Computed values

CrNa6As4 (#186) / PBE / net magnetic moment per formula unit 0.00 μB
AuLi3S2 (#72) / HSE06 / net moment 0.00 μB/formula unit